DFT results

Task: estimate the DFT (r2SCAN) result for a self-trapped electron in CsTa3O6(SeO3)2 (space group P-3m1) (remark: no self-trapped carrier was found).
Answer: trapping energy 0.00 eV

Task: estimate the DFT (r2SCAN) result for a self-trapped hole polaron in Ca3B2N4 (space group Pnnm, No. 58).
Answer: trapping energy 0.13 eV, level position above the VBM 0.88 eV and lattice distortion energy 0.75 eV